Calculated properties

Q: What does r²SCAN give for N1 Ti9 [Cmmm, no. 65]?
A: The site magnetic moment (max.) is 0.42 Bohr magnetons, the spontaneous magnetization is 0.00 T, the magnitude of the spin polarisation P at the Fermi energy is 0.00 % and the energetic preference for ferromagnetism over the lowest-lying alternative ordering is -6 meV per magnetic atom.

Task: estimate the r²SCAN result for Al1 Fe1 Sc1 [Imma, no. 74].
Answer: site magnetic moment (max.) 2.45 Bohr magnetons, spontaneous magnetization 0.39 T, magnitude of the spin polarisation P at the Fermi energy 31 % and energetic preference for ferromagnetism over the lowest-lying alternative ordering 33 meV per magnetic atom

Task: estimate the HSE06 result for Al1 O5 Ti2 [C2/m, no. 12] (remark: the magnetic order is undecided).
Answer: site magnetic moment (max.) 0.63 Bohr magnetons and spontaneous magnetization 0.00 T

Task: estimate the r2SCAN+rVV10 result for Ti3Hg3O [Fd-3m].
Answer: site magnetic moment (max.) 0.64 Bohr magnetons, spontaneous magnetization 0.00 T, magnitude of the spin polarisation P at the Fermi energy 0.00 % and energetic preference for ferromagnetism over the lowest-lying alternative ordering -13 meV per magnetic atom